Computed values

According to r2SCAN+rVV10, In3GaSb4 in P-43m has a nearest neighbours (Ga–Sb) of 2.68 Å and a nearest neighbours (In–Sb) of 2.81 Å.
According to r2SCAN+rVV10, triclinic C17H15NO2 in P-1, #2 has an electrons per atom (filled shells, C 2p) of 2.8, a band centre from the valence band top (filled shells, C 2p) of -5.02 eV, an electrons per atom (filled shells, H 1s) of 0.7, a band centre from the valence band top (filled shells, H 1s) of -5.72 eV, an electrons per atom (filled shells, O 2p) of 4.4 and a band centre from the valence band top (filled shells, O 2p) of -3.96 eV.
According to r2SCAN, Ag4SiSe4 in Cm has a field gradient Vzz (Si) of -0.99 ×10²¹ V/m² and a field gradient's asymmetry (Si) of 0.45.
According to r2SCAN shifted to the HSE06 gap, Cs3KF4 in Cmmm has a refractive index at long wavelengths of 1.50, an electronic permittivity of 2.25, a refractive index at 589 nm of 1.51, a birefringence at long wavelengths of 0.001, a birefringence at 589 nm of 0.001 and a Abbe number of 78.
According to PBEsol, rhombohedral Hf2AlN in R-3m, #166 has a volume of 15.4 Å³/atom.
At the rSCAN level, TiSi2-type RuAl2 (-3% biaxial strain in the (001) plane, other dimensions held) shows an energy relative to the unstrained cell of 37.14 meV/atom and a mean in-plane stress, positive in tension of -15.62 GPa.
At the r2SCAN+rVV10 level, tetragonal La2O in P4/mmm, #123 shows a shear modulus of 32 GPa and a Young's modulus of 84 GPa.
At the r2SCAN level, monoclinic KLiN2H4S2O6 in P21, #4 shows a refractive indices for light polarised (at θ = 3° from z and φ = 180° from x) of 1.495, a refractive indices for light polarised (along b) of 1.498 and a refractive indices for light polarised (at θ = 87° from z and φ = 0° from x) of 1.502.
At the HSE06 level, tetragonal SrAu2Se2 in I41/amd, #141 shows a calculated band gap of 2.27 eV.
At the rev-vdW-DF2 level, rhombohedral Ca2AsPS6 in R3, #146 (-0.5% biaxial strain in the (0001) plane) shows a calculated smallest direct gap of 2.493 eV.
According to r2SCAN+rVV10, C9H19B10N in P-1 has a mean Bader charge (C) of -0.28 e, a mean Bader charge (H) of -0.25 e, a mean Bader charge (B) of 0.84 e and a mean Bader charge (N) of -1.10 e.
According to r2SCAN with spin–orbit coupling, Cu2HgSnS4 in Pmn21 (remark: The undoped crystal's own electrons and holes change the coefficient by 10 μV/K or more up to 10¹⁹ per cm³ at 300 K, up to 10²⁰ at 600 K and up to 10²⁰ at 900 K, and the second set's often at heavier doping and lower temperature too. Those values, of which some even have their sign reversed, hang on the gap, and on giving electrons and holes the same relaxation time. r2SCAN usually makes a gap too narrow. HSE06 gives these bands a gap of 0.74 eV) has a undoped Seebeck coefficient with scattering by density of states (300 K) of -32 μV/K, a undoped Seebeck coefficient with scattering by density of states (600 K) of -29 μV/K and a undoped Seebeck coefficient with scattering by density of states (900 K) of -28 μV/K.